DFT results

At the r2SCAN with HSE06 band edges level, a H monovacancy in tetragonal LiCa2C3H (space group P4/mbm) shows an unpaired electron number in the q = +1 state of 0.00, an unpaired electron number in the q = 0 state of 1 and an unpaired electron number in the q = -1 state of 0.00.
At the r2SCAN with HSE06 band edges level, Ta replacing Pb in rhombohedral Pb2ZrTiO6 (space group R3m) (Wyckoff position 3a (0, 0, 0)) (remark: further charges may be stable) shows an unpaired electron number in the q = +3 state of 0.00, an unpaired electron number in the q = +2 state of 1 and an unpaired electron number in the q = +1 state of 0.00.